DFT results

| Crystal | Space group | System | Method | Remark | Result |
|---|---|---|---|---|---|
| V₃Ba₂O₉ | P2₁ | vacancy-mediated Ba self-diffusion, ion charge: 2, path: the easiest | HSE06 on a learned potential's paths | - | migration barrier E_m 1.18 eV |
| bixbyite yttrium sesquioxide | - | V_Y-mediated Al_Y diffusion, 3- charge state | RPA+ on HSE06's orbitals | this method missed its lab check | 3D migration barrier 2.31 eV |
| Ga2O3 | C2/m | Al migration by the vacancy mechanism, β-phase, on Ga's site, paired with a vacancy of Ga, charge -3 | HSE | r2SCAN's barrier changed by -0.31 eV from the smaller supercell to the larger, so it may not be converged in the cell's size | E_m along [0 1 0] 2.27 eV; highest saddle-point energy for solute jumps 2.27 eV |
| SiC | F-43m | Ca migration by the interstitial mechanism, 3C, charge +2 | HSE | - | 3D migration barrier 1.45 eV |
| diamond-cubic carbon | - | Caᵢ diffusion, 2+ charge state, unpaired electrons: 2 | r²SCAN | In r2SCAN a form with the displaced host atom further from the guest, or the host further rearranged, lies up to 0.6 eV below the lowest compact form; If the spin changes on the way, to 0 unpaired electrons, the barrier in r2SCAN could be as low as 2.29 eV, or lower if opposite spins part; If the spin changes on the way, to 0 unpaired electrons, the barrier in HSE06 could be as low as 2.50 eV, or lower if opposite spins part | 3D migration barrier 2.46 eV |
| InGaAs2 | - | Na migration by the interstitial mechanism, ordered zinc-blende, charge +1 | RPA+ on HSE06's orbitals | The program warned of gap_may_close | ΔE_m for migration in the (0 0 1) plane 0.82 eV |
| orthorhombic yttrium(III) fluoride | - | vacancy-mediated Y self-diffusion, 3- charge state | HSE | not checked against measurements | activation energy for one nearest-neighbor hop (3.59 Å) 2.65 eV |
| SnIrTm | P-62m | Irᵢ diffusion, path: the easiest | r2SCAN on a learned potential's paths | - | migration barrier E_m 0.50 eV |
| tetragonal AISe | - | Agᵢ diffusion, ion charge: 1, path: the easiest | HSE06 on a learned potential's paths | - | migration barrier E_m 0.11 eV |
| CuAl2O4 | Fd-3m | Cu migration by the vacancy mechanism, charge: 2, path: the easiest | r2SCAN on a learned potential's paths | - | migration barrier E_m 0.54 eV |
| Si | Fd-3m | B migration by the interstitial mechanism, diamond-cubic, charge -1 | HSE | - | 3D migration barrier 0.69 eV |
| gallium mononitride | - | vacancy-mediated N self-diffusion, 3+ charge state | r²SCAN | not checked against measurements | E_m (second-shortest jump, 3.18 Å) 2.53 eV |
| bulk 2H-moly disulfide | - | Liᵢ diffusion, 1+ charge state | RPA+ on r2SCAN's orbitals | this method missed its lab check | ΔE_m for migration in the (0 0 1) plane 0.54 eV |
| MgO | Fm-3m | Cu migration by the vacancy mechanism, rock-salt, on Mg's site, paired with a vacancy of Mg, charge -2, unpaired electrons: 1 | HSE | The lowest form has the vacancy as far from the guest as the definition allows, so they may repel, and be kept together only by the definition | 3D migration barrier 2.03 eV; highest saddle-point energy for solute jumps 1.11 eV |
| zinc blende boron nitride | - | Pᵢ diffusion, 1- charge state | r²SCAN | The r2SCAN search in the smaller supercell gave a path whose top lies 0.3 eV above this path's highest saddle in that same cell | 3D migration barrier 5.47 eV |